| Formula | Space group | System | Method | Remark | Result |
|---|---|---|---|---|---|
| orthorhombic Li3ReH6 | Cmc2_1, orthorhombic | - | DFT (r2SCAN) | - | conduction-band density-of-states effective mass 1.0 m₀; effective density of states in the conduction band at 300 K 2.5e+19 per cm³; splitting between the lowest and second-lowest conduction bands 1.20 eV; mh 5.5 m₀; density of states effective mass of holes 8.5 m₀; effective density of states in the valence band at 300 K 6.2e+20 per cm³ |
| orthorhombic Mn5Ru3 | Pmmm, orthorhombic | - | DFT (r2SCAN) | - | mean Bader effective charge QB of Mn 0.49 e; mean Bader effective charge QB of Ru -0.82 e |
| hexagonal YPt4Ga6 | P-6m2, hexagonal | - | DFT (r2SCAN) | - | width of the hyperbolic region 0.00 eV; average interband ε₂ between 800 and 2500 nm 47 |
| tetragonal BiAl2Te4 | I4/m, tetragonal | - | r²SCAN+rVV10 | - | mean Bader effective charge QB of Bi 0.65 e; mean Bader effective charge QB of Al 1.98 e; mean Bader effective charge QB of Te -1.15 e |
| hexagonal ZnO (10-10)/monoclinic TaON (100) interface | - | - | r²SCAN+rVV10 with HSE06 band edges | - | Ev(ZnO) - Ev(TaON) 0.468 eV; Ec(ZnO) - Ec(TaON) -0.0878 eV |
| triclinic Mg2SnBi | P1, triclinic | - | r²SCAN+rVV10 | - | unscreened plasma frequency 0.94 eV; rms Fermi velocity ⟨v_F²⟩^(1/2) 4.15 ×10⁵ m/s; ρ0λ product 248 ×10⁻¹⁶ Ω m²; minimum plasma energy ħω_p 0.65 eV; maximum plasma energy ħω_p 1.29 eV; best-axis ρλ 142 ×10⁻¹⁶ Ω m² |
| monoclinic Zr3Pd4As4 | Pm, monoclinic | - | DFT (r2SCAN) | - | Zr 4d contribution to N(EF) in states per eV per Zr atom 0.20; Pd 4d contribution to N(EF) in states per eV per Pd atom 0.068; As 4s contribution to N(EF) in states per eV per As atom 0.004; As 4p contribution to N(EF) in states per eV per As atom 0.067 |
| hexagonal DyZn3P3 | P6_3/mmc, hexagonal | - | hybrid DFT (HSE06) | 4f levels left out | calculated smallest direct band-gap energy Eg,dir 1.96 eV |
| orthorhombic SrNiSi | Pnma, orthorhombic | - | DFT (r2SCAN) | - | principal EFG component Vzz at the Sr site -4.43 ×10²¹ V/m²; asymmetry parameter η of the Sr EFG tensor 0.75; modulus of the strontium nuclear quadrupole coupling e²Qq/h 32.6 MHz; highest zero-field quadrupole resonance frequency of the Sr nuclei 5.18 MHz; principal EFG component Vzz at the Ni site -3.17 ×10²¹ V/m²; asymmetry parameter η of the Ni EFG tensor 0.71 |
| RbCr3S5 | C2/m | (001) surface, ending in half a plane of Cr over S, from the bulk band edges | DFT (r2SCAN) | - | VBM depth below vacuum 4.47 eV |
| monoclinic CsPdS | C2/m, monoclinic | - | r²SCAN+rVV10 | - | imaginary dielectric function ε2 (interband only) at 3 eV 1.7; imaginary dielectric function ε2 (interband only) at 5 eV 5.1 |
| hexagonal LaFBr2 | P6_3/mmc, hexagonal | - | PBEsol+D3(BJ) | doubtful: it relaxed to a cell whose proportions differ from the given one's by over 8% | lowest ω_opt(Γ) (< 0 if imaginary) 34.29 cm⁻¹ |
| trigonal ordered Sn0.25Ge0.75Se | P3m1, trigonal | - | rVV10 | - | enthalpy of formation -0.26 eV/atom |
| monoclinic Rb5KI6 | C2/m, monoclinic | - | r²SCAN+rVV10 | - | distance to the convex hull 1 meV atom⁻¹; cohesive energy per atom 2.86 eV/atom; mass per unit volume 3.56 g/cm³; formation energy per atom including spin-orbit coupling -1.693 eV/atom |
| monoclinic K5AmMo4O16 | P2/m, monoclinic | - | DFT (r2SCAN) | - | molybdenum 4d occupation number per atom 3.4; mean energy of the filled molybdenum 4d states measured from the valence band edge -5.36 eV; oxygen 2p occupation number per atom 4.8; mean energy of the filled oxygen 2p states measured from the valence band edge -3.68 eV |
| monoclinic Sr4O3F2 | C2/m, monoclinic | - | DFT (r2SCAN) | - | shear modulus G 31.8 GPa; elastic modulus (E) 82.5 GPa; Poisson's ratio 0.30; mass per unit volume 4.25 g/cm³; bulk modulus (K) 66.8 GPa; universal anisotropic index 0.64 |